Calculated properties

compound, space group, functional, result
RhCo₃Ni₂Al₆, "I4/mmm, tetragonal", MACE-MPA-0 (machine-learned potential), cell volume V 290.7 Å³; number of atoms in the cell 24
ZnInGaSe₄, "I4̄, tetragonal", hybrid DFT (HSE06), unit cell volume (14 atoms) 362.8 Å³